Calculated properties

Formula & Space group & Method & Energy relative to the CsCl-type phase [meV atom⁻¹] \\
\hline
CsI & Fm-3m & RPA@r2SCAN & 14.90 \\